ScPdCu (space group I4mm) by DFT-r2SCAN -> average QTAIM atomic volume of Sc 10.4 Å^3, average QTAIM atomic volume of Pd 21.0 Å^3, average QTAIM atomic volume of Cu 16.1 Å^3
Sr5Pt4 (space group Pnma) by DFT-r2SCAN -> average QTAIM atomic volume of Sr 20.1 Å^3, average QTAIM atomic volume of Pt 37.6 Å^3
Li₂UTe₃ (space group C2/m) by r2SCAN+rVV10 -> average QTAIM atomic volume of Li 4.3 Å^3, average QTAIM atomic volume of U 22.5 Å^3, average QTAIM atomic volume of Te 45.9 Å^3
Ca₂ZnSnO₅ (space group Cmc2₁) by DFT-r2SCAN -> average QTAIM atomic volume of Ca 11.8 Å^3, average QTAIM atomic volume of Zn 10.3 Å^3, average QTAIM atomic volume of Sn 10.3 Å^3, average QTAIM atomic volume of O 13.9 Å^3
Ca₂Au₄Zn₃Sn (space group P4̄m2) by DFT-r2SCAN -> average QTAIM atomic volume of Ca 14.8 Å^3, average QTAIM atomic volume of Au 27.5 Å^3, average QTAIM atomic volume of Zn 15.6 Å^3, average QTAIM atomic volume of Sn 23.0 Å^3
Y₂Al (space group I4/mmm) by DFT-r2SCAN -> average QTAIM atomic volume of Y 23.0 Å^3, average QTAIM atomic volume of Al 32.9 Å^3
Zr₅TiIn₆ (space group Immm) by DFT-r2SCAN -> average QTAIM atomic volume of Zr 18.3 Å^3, average QTAIM atomic volume of Ti 14.7 Å^3, average QTAIM atomic volume of In 25.3 Å^3
primitive-mixed CuAu CZTS by DFT-r2SCAN -> average QTAIM atomic volume of Cu 13.9 Å^3, average QTAIM atomic volume of Zn 13.2 Å^3, average QTAIM atomic volume of Sn 18.6 Å^3, average QTAIM atomic volume of S 24.7 Å^3
SmPtGe₂ (space group Immm) by DFT-r2SCAN -> average QTAIM atomic volume of Sm 18.5 Å^3, average QTAIM atomic volume of Pt 22.9 Å^3, average QTAIM atomic volume of Ge 18.9 Å^3
La₂RhGa₃ (space group Fmmm) by DFT-r2SCAN -> average QTAIM atomic volume of La 23.2 Å^3, average QTAIM atomic volume of Rh 25.6 Å^3, average QTAIM atomic volume of Ga 22.6 Å^3
Na3Th(PO4)(P2O7) (space group P-1) by DFT-r2SCAN -> average QTAIM atomic volume of Na 9.1 Å^3, average QTAIM atomic volume of Th 16.7 Å^3, average QTAIM atomic volume of P 2.8 Å^3, average QTAIM atomic volume of O 15.9 Å^3
SrTeS₂ (space group C2/c) by r2SCAN+rVV10 -> average QTAIM atomic volume of Sr 18.8 Å^3, average QTAIM atomic volume of Te 34.1 Å^3, average QTAIM atomic volume of S 29.7 Å^3